As3Ge3Sc10 (P-62m) / r2SCAN / 300 K resistivity of 8-nm-wide square nanowires from r2SCAN, corrected for spin-orbit interaction where applicable: 112.2 uOhm cm / r2SCAN Drude scattering time τ of electrons at 300 K, including any SOC correction: 14.7 fs / phonon-limited resistivity at 77 K from the Ziman formula (r2SCAN, including any spin-orbit correction): 10.98 uOhm cm / r2SCAN plasma frequency: 2.02 eV / phonon-limited TCR at 300 K (r2SCAN, including any SOC correction): 0.372 % per K / r2SCAN electrical resistivity anisotropy ratio (max/min, including any SOC correction): 1.08
AlLi3Pd4 (Im-3m), spin-orbit: if heavy / r2SCAN / 300 K resistivity of 8-nm-wide square nanowires from r2SCAN, corrected for spin-orbit interaction where applicable: 22.3 uOhm cm